Simulation summary

At the r²SCAN+rVV10 level, In2Pa2S5 [Cmce] shows a states at the Fermi level per eV per atom of its element (In 5s) of 0.003, a states at the Fermi level per eV per atom of its element (In 5p) of 0.042, a states at the Fermi level per eV per atom of its element (Pa 6d) of 0.069, a states at the Fermi level per eV per atom of its element (Pa 5f) of 0.74 and a states at the Fermi level per eV per atom of its element (S 3p) of 0.014. At the DFT-r2SCAN level, ZrNiPd [C2/m] shows a states at the Fermi level per eV per atom of its element (Zr 4d) of 0.79, a states at the Fermi level per eV per atom of its element (Ni 3d) of 0.47 and a states at the Fermi level per eV per atom of its element (Pd 4d) of 0.15. At the DFT-r2SCAN level, Ru2TaSn [I4/mmm] shows a states at the Fermi level per eV per atom of its element (Ru 4d) of 0.36, a states at the Fermi level per eV per atom of its element (Ta 5d) of 0.51, a states at the Fermi level per eV per atom of its element (Sn 5s) of 0.018 and a states at the Fermi level per eV per atom of its element (Sn 5p) of 0.14. According to DFT-r2SCAN, YFeAl3 [Pnma] has a states at the Fermi level per eV per atom of its element (Y 4d) of 0.51, a states at the Fermi level per eV per atom of its element (Fe 3d) of 0.66 and a states at the Fermi level per eV per atom of its element (Al 3p) of 0.17. At the DFT-r2SCAN level, CrMnCo4 [C2/m] shows a states at the Fermi level per eV per atom of its element (Cr 3d) of 0.48, a states at the Fermi level per eV per atom of its element (Mn 3d) of 0.30 and a states at the Fermi level per eV per atom of its element (Co 3d) of 0.54. According to DFT-r2SCAN, SrPtGaAl2 [I4mm] has a states at the Fermi level per eV per atom of its element (Sr 4d) of 0.36, a states at the Fermi level per eV per atom of its element (Pt 5d) of 0.21, a states at the Fermi level per eV per atom of its element (Ga 4s) of 0.030, a states at the Fermi level per eV per atom of its element (Ga 4p) of 0.39 and a states at the Fermi level per eV per atom of its element (Al 3p) of 0.30. According to DFT-r2SCAN, Ra4GdIr3O12 [R-3m] has a states at the Fermi level per eV per atom of its element (Ra 6d) of 0.060, a states at the Fermi level per eV per atom of its element (Gd 5d) of 0.059, a states at the Fermi level per eV per atom of its element (Gd 4f) of 0.031, a states at the Fermi level per eV per atom of its element (Ir 5d) of 1.19 and a states at the Fermi level per eV per atom of its element (O 2p) of 0.24. According to DFT-r2SCAN, CuAu5Bi4 [I4] has a states at the Fermi level per eV per atom of its element (Cu 3d) of 0.13, a states at the Fermi level per eV per atom of its element (Au 5d) of 0.11, a states at the Fermi level per eV per atom of its element (Bi 6s) of 0.022 and a states at the Fermi level per eV per atom of its element (Bi 6p) of 0.67. According to DFT-r2SCAN, ReB2-type WB2 has a states at the Fermi level per eV per atom of its element (W 5d) of 0.24 and a states at the Fermi level per eV per atom of its element (B 2p) of 0.034. At the DFT-r2SCAN level, La4Ge5Si2 [P2/m] shows a states at the Fermi level per eV per atom of its element (La 5d) of 0.38, a states at the Fermi level per eV per atom of its element (La 4f) of 0.12, a states at the Fermi level per eV per atom of its element (Ge 4s) of 0.058, a states at the Fermi level per eV per atom of its element (Ge 4p) of 0.29 and a states at the Fermi level per eV per atom of its element (Si 3p) of 0.18. At the DFT-r2SCAN level, YNiPd2Ga4 [R-3m] shows a states at the Fermi level per eV per atom of its element (Y 4d) of 0.69, a states at the Fermi level per eV per atom of its element (Ni 3d) of 0.60, a states at the Fermi level per eV per atom of its element (Pd 4d) of 0.20, a states at the Fermi level per eV per atom of its element (Ga 4s) of 0.036 and a states at the Fermi level per eV per atom of its element (Ga 4p) of 0.29. At the DFT-r2SCAN level, YPd2 [P6/mmm] shows a states at the Fermi level per eV per atom of its element (Y 4d) of 0.44 and a states at the Fermi level per eV per atom of its element (Pd 4d) of 0.31. According to r²SCAN+U+rVV10, Rb3NaMn2Br9 [P-3m1] has a states at the Fermi level per eV per atom of its element (Mn 3d) of 0.24 and a states at the Fermi level per eV per atom of its element (Br 4p) of 0.16. At the DFT-r2SCAN level, Ca2TaPt4Ge3 [P-4m2] shows a states at the Fermi level per eV per atom of its element (Ca 3d) of 0.38, a states at the Fermi level per eV per atom of its element (Ta 5d) of 1.28, a states at the Fermi level per eV per atom of its element (Pt 5d) of 0.47, a states at the Fermi level per eV per atom of its element (Ge 4s) of 0.039 and a states at the Fermi level per eV per atom of its element (Ge 4p) of 0.50. At the DFT-r2SCAN level, Fe2Pd8Sb [C2/m] shows a states at the Fermi level per eV per atom of its element (Fe 3d) of 0.81, a states at the Fermi level per eV per atom of its element (Pd 4d) of 0.30, a states at the Fermi level per eV per atom of its element (Sb 5s) of 0.086 and a states at the Fermi level per eV per atom of its element (Sb 5p) of 0.41. According to DFT-r2SCAN, Rh3Te4 [C2/m] has a states at the Fermi level per eV per atom of its element (Rh 4d) of 0.44, a states at the Fermi level per eV per atom of its element (Te 5s) of 0.030 and a states at the Fermi level per eV per atom of its element (Te 5p) of 0.34.